First-principles data

Crystal	Symmetry	Theory	Result
ordered Hf0.5Zr0.5O2	Cmmm	CHGNet 0.3.0 (machine-learned potential)	cell volume 156.2 Å³; number of atoms in the cell 12
S5Se3Sn3V	Pm	r2SCAN+rVV10	cell volume 278.7 Å³; number of atoms in the cell 12
BiSb3S2Se2Te2	Pm	rev-vdW-DF2	cell volume (10 atoms) 290.6 Å³
AlMoN3Zr	I4mm	PBEsol	cell volume 121.3 Å³; number of atoms in the cell 12; volume per atom 10.10 Å³
Fe4Pd3Pt	Pmma	r2SCAN	cell volume (16 atoms) 220.2 Å³
Sc2Si2Se7	C2/m	r2SCAN+rVV10	cell volume (Z = 2) 566.7 Å³; volume per atom 25.76 Å³
MgZnO2	R-3m	PBEsol	cell volume (hexagonal axes) 114.5 Å³; number of atoms in the cell 12
F6GaPd	P-1	PBEsol	cell volume 98.92 Å³; number of formula units Z 1; volume per atom 12.37 Å³
AlCInO	P3m1	PBEsol	cell volume (Z = 1) 56.56 Å³; volume per atom 14.14 Å³
Cl5Ta	C2/m	PBEsol	cell volume 2136 Å³; number of atoms in the cell 72; volume per atom 29.66 Å³
BaTiSiO5	C2/c	r2SCAN	cell volume (Z = 4) 416.6 Å³
B2 AlNi	Pm-3m	PET-MAD-S 1.6 (machine-learned potential)	cell volume (Z = 1) 23.47 Å³